Calculated properties

DFT-PBEsol gives Mn₃Pt [No. 221] (biaxially strained by +3% in the (110) plane) (remark: doubtful) a magnetic moment per atom of 0.31 μB/atom.